When MgSrGe2O6 (R3, no. 146) is calculated with HSE, the net magnetization is 0.00 μB/atom.